First-principles data

At the r2SCAN+rVV10 level, Cs₄MnAs₂S₈ in P1̄, triclinic shows an average QTAIM charge of Cs of 0.82 e, an average QTAIM charge of Mn of 1.29 e, an average QTAIM charge of As of 1.20 e and an average QTAIM charge of S of -0.87 e.

According to r2SCAN meta-GGA, Mg₂ZrNbN₄ in P2/m, monoclinic has an average QTAIM charge of Mg of 1.73 e, an average QTAIM charge of Zr of 2.24 e, an average QTAIM charge of Nb of 2.18 e and an average QTAIM charge of N of -1.97 e.